DFT results

HSE06 predicts that V2CoRaNa2O8 in P-3 has a sizes of the largest moments within atomic spheres (Co) of 2.64 μB.

r²SCAN gives BaScIO6 in P312 a mean Bader basin volume (Ba) of 26.1 Å³, a mean Bader basin volume (Sc) of 8.6 Å³, a mean Bader basin volume (I) of 8.5 Å³ and a mean Bader basin volume (O) of 16.4 Å³.

r2SCAN+rVV10 gives Ge(BF4)2 in C2 a bulk modulus of 27 GPa.

r²SCAN gives Ni7Ca3Si2 in R-3m a shear modulus of 51.4 GPa, a Young's modulus of 133 GPa, a Poisson ratio of 0.29, a density of 5.57 g/cm³, a hydrostatic bulk modulus of 107 GPa and a universal anisotropy index of 0.33.

HSE06 gives Ni2MgO4 in Cm a computed gap of one spin of 2.22 eV.

r2SCAN+rVV10 gives Bi2Al2Y5 in Cmce an electrons per atom (filled shells, Bi 6p) of 3.8 and a band centre from the Fermi level (filled shells, Bi 6p) of -2.70 eV.

r2SCAN+rVV10 gives amorphous indium zinc oxide (In0.73Zn0.27O1.365) (remark: a learned potential made the glass) a Cahill-Pohl minimum thermal conductivity at 300 K of 0.87 W/(m K), a Cahill-Pohl minimum thermal conductivity at high temperature of 0.96 W/(m K), a longitudinal speed of sound of 4.87 km/s and a transverse speed of sound of 2.38 km/s.

PBEsol gives Zr4Ti2NbBi in Amm2 a volume of 20.4 Å³ per atom.

r²SCAN predicts that Au2Ti2C in R-3m has a states at Fermi level with spin-orbit coupling of 0.34 per eV per atom.

r²SCAN gives WMo4 in C2/m a resistivity at 300 K of 5.8 μΩ cm.

r²SCAN predicts that Cu3Ba2F12 in P-1 has an elastic constant (C11) of 95.3 GPa, an elastic constant (C12) of 51.5 GPa, an elastic constant (C13) of 45.6 GPa, an elastic constant (C22) of 119 GPa, an elastic constant (C23) of 47.3 GPa and an elastic constant (C33) of 78.0 GPa.

r²SCAN gives ZnHgBa2O2Se2 in P3m1 a volume of 24.4 Å³ per atom.

r2SCAN+rVV10 gives C7H10N2O2 in P-1 a computed band gap of 3.79 eV.

r²SCAN predicts that Au2Ag3Mg2 in C2/m has an elastic constant (C11) of 144 GPa, an elastic constant (C12) of 88.1 GPa, an elastic constant (C13) of 66.6 GPa, an elastic constant (C22) of 124 GPa, an elastic constant (C23) of 77.7 GPa and an elastic constant (C33) of 140 GPa.

r2SCAN+rVV10 with HSE06 band edges gives a Cmcm MgTi2O5(110)/R-3c Al2O3(01-12) junction a valence offset (film less substrate) of -0.0202 eV and a conduction offset (film less substrate) of -3.77 eV.

r²SCAN gives Sb-121 Mossbauer data on AuPd8Sb2 in Cm an isomer shift against InSb (Sb) of 1.68 mm/s, a quadrupole coupling (Sb) of 2.51 mm/s, a field gradient Vzz (Sb) of -5.71 ×10²¹ V/m² and a field gradient's asymmetry (Sb) of 0.05.

vdW-DF2 gives In2FeS4 in I-4 a density of states within about 0.2 eV of the Fermi level of 0.525 states/eV per atom, a spin polarisation near the Fermi level of -99.99 % and a largest spin moment on one atom of 3.214 μB.

r2SCAN+rVV10 gives SnKSb in P63mc an electrons per atom (filled shells, K 3p) of 6.0, a band centre from the valence band top (filled shells, K 3p) of -15.16 eV, an electrons per atom (filled shells, Sn 5s) of 1.6, a band centre from the valence band top (filled shells, Sn 5s) of -6.99 eV, an electrons per atom (filled shells, Sn 5p) of 2.6 and a band centre from the valence band top (filled shells, Sn 5p) of -2.57 eV.

r²SCAN predicts that Ni3Fe in Pmmm has a unscreened plasma energy of free electrons of 6.68 eV, a least unscreened plasma energy over polarisations of 6.19 eV, a lowest plasmon of 11.64 eV, a plasmonic quality −ε1/ε2 at 633 nm of 0.27, a sunlight absorbed by an opaque piece of 32 % and a daylight through a 10 nm film of 16 %.

r²SCAN predicts that CuPt2Fe in Pmmm has a resistivity times mean free path along worst axis of 13.2 ×10⁻¹⁶ Ω m² and a spin polarisation of current of 34 %.

r2SCAN+U predicts that A-site-ordered perovskite Fe4Cu3SmO12 (remark: 4f levels left out) has a computed least direct gap of 1.00 eV.

r²SCAN predicts that ULi2O4 in Pnma has a nearest neighbours (Li–O) of 1.89 Å and a nearest neighbours (U–O) of 1.91 Å.

r2SCAN+rVV10 gives Fm-3m Al(111) on P63/mmc MoSe2(0001) (remark: this method failed a lab check: work of separation) a work of separation of 0.441 J/m².

PBEsol+DMFT predicts that Al2Rh3Fe in P4/mmm (-1.6% isotropic strain within the (001) plane) has a largest lasting moment of a d shell in the paramagnet of 2.898 μB and a largest instantaneous moment of a d shell of 3.039 μB.